DFT results

We ran r2SCAN meta-GGA on Bi3Ho8O8Te (C2/m) (remark: 4f moments left out) and found that its net magnetic moment is 0.00 μB/formula unit.

We ran r2SCAN+rVV10 on RbW2SbO8 (Cc) and found that its net magnetic moment is 0.00 μB/formula unit.

When As2CrVZr2 (Pmc21) is calculated with r2SCAN meta-GGA, the net magnetic moment is 0.93 μB/formula unit.

We ran r2SCAN+rVV10 on AlMo2O8Tl (P-3m1) and found that its net magnetic moment is 0.00 μB/formula unit.

When Nd2O2Se3Ti (C2/m) is calculated with r2SCAN meta-GGA (remark: 4f moments left out), the net magnetic moment is 0.00 μB/formula unit.

We ran HSEsol on As16HgMg15P16Sn16 (C2) and found that its net magnetic moment is 0.00 μB/formula unit.

When Al3B8 (Fmmm) is calculated with r2SCAN meta-GGA, the net magnetic moment is 0.00 μB/formula unit.

We ran DFT (PBE) on LuFeCrO4 (R3m) (remark: another spin order may be lower) and found that its net magnetic moment is 7.51 μB/formula unit.

When Br2Cl2Te6 (P-1) is calculated with r2SCAN+rVV10, the net magnetic moment is 0.00 μB/formula unit.

We ran r2SCAN meta-GGA on Tl7Sb6S13 (R-3) and found that its net magnetic moment is 0.00 μB/formula unit.

We ran r2SCAN+rVV10 on CrMn3O8Rb (R3m) and found that its net magnetic moment is 0.00 μB/formula unit.

We ran r2SCAN+U on DyNiO4Pt (P-1) (remark: 4f moments left out) and found that its net magnetic moment is 0.00 μB/formula unit.

When Na2ScMnO4 (P2/m) is calculated with optB88-vdW (remark: another spin order may be lower), the net magnetic moment is 4.00 μB/formula unit.

We ran HISS on BaNi2Ti2O7 (I4/mmm) (remark: not the ground state) and found that its net magnetic moment is 4.00 μB/formula unit.

When AsPt3Te5 (P31m) is calculated with r2SCAN meta-GGA, the net magnetic moment is 0.00 μB/formula unit.

We ran r2SCAN meta-GGA on RhSn4 (Ccce) and found that its net magnetic moment is 0.00 μB/formula unit.